DFT results

| formula | symmetry | case | method | remark | Seebeck coefficient α for a doping density of 1e+18/cm³ at 900 K [μV K⁻¹] | Seebeck coefficient α for a doping density of 1e+19/cm³ at 900 K [μV K⁻¹] | Seebeck coefficient α for a doping density of 1e+20/cm³ at 900 K [μV K⁻¹] | Seebeck coefficient α for a doping density of 1e+21/cm³ at 900 K [μV K⁻¹] |
|---|---|---|---|---|---|---|---|---|
| K2O2Sn | P212121 | free holes | HSE06 with spin–orbit coupling | - | 710 | 512 | 316 | 132 |
| GaAl2(PO4)3 | C2 | holes | r2SCAN with spin–orbit coupling | The holes are so heavy that they may hop rather than move in bands, which the calculation assumes | 878 | 680 | 481 | 283 |
| B4GeO7 | Pmn21 | electron carriers | r2SCAN with spin–orbit coupling | - | -622 | -425 | -232 | -79 |
| BaCr2O8Sr | R-3 | free holes | HSE06 with spin–orbit coupling | - | 885 | 686 | 488 | 290 |